orthorhombic In6Pd6La (space group Immm, orthorhombic) was studied in r²SCAN, where its formation energy relative to the convex hull equals 54 meV per atom, its cohesive energy equals 3.92 eV per atom, its N(EF) equals 0.59 per eV per atom, its γ_band equals 18.2 mJ/(mol K²) and its theoretical density equals 9.66 g/cm³. Ta11Nb (space group Cmmm) was studied in r²SCAN, where its formation energy relative to the convex hull equals 8 meV per atom, its cohesive energy equals 7.83 eV per atom, its N(EF) equals 1.25 per eV per atom, its γ_band equals 35.4 mJ/(mol K²), its theoretical density equals 15.96 g/cm³ and its formation energy per atom including spin-orbit coupling equals -0.002 eV per atom. monoclinic Hf2Sc2N3 (space group C2/m, monoclinic) was studied in r²SCAN, where its formation energy relative to the convex hull equals 71 meV per atom, its cohesive energy equals 6.82 eV per atom, its N(EF) equals 0.28 per eV per atom, its γ_band equals 4.55 mJ/(mol K²), its theoretical density equals 8.77 g/cm³ and its formation energy per atom including spin-orbit coupling equals -1.792 eV per atom. PdSe2 (space group Cmce) was studied in r2SCAN+rVV10, where its formation energy relative to the convex hull equals 26 meV per atom, its cohesive energy equals 3.58 eV per atom, its N(EF) equals 0.30 per eV per atom, its γ_band equals 2.13 mJ/(mol K²) and its theoretical density equals 6.93 g/cm³. Experiment gives PdSe2 (distorted pyrite-type orthorhombic, Pbca) a density of 6.77 g/cm³.